Calculated properties

Ti3Co2Cu (P4/mmm, No. 123) by r2SCAN meta-GGA → unit cell volume (Z = 1) 82.27 Å³, volume per atom 13.71 Å³
Ga2SeS (P-3m1, No. 164) by revPBE+D3(BJ) → unit cell volume 183.0 Å³, number of formula units Z 2
Ir2Ni8Zn (C2/m, No. 12) by r2SCAN meta-GGA → unit cell volume (Z = 2) 249.9 Å³
NiSbS2Te2 (P-6m2) by PET-OMat-S (machine-learned potential) → cell volume 152.3 Å³, number of atoms in the cell 6